DFT results

DFT (r2SCAN) gives I1 Pr3 S8 Si2 (space group No. 15) a shear modulus of 24.0 GPa, a Young's modulus of 62.5 GPa, a Poisson ratio of 0.30, a density of 4.17 g/cm³, a hydrostatic bulk modulus of 51.1 GPa and a universal anisotropy index of 0.62. In the lab, I1 Pr3 S8 Si2 (C2/c) shows a density of 4.326 g/cm³ (monoclinic, single crystal, calculated from X-ray cell).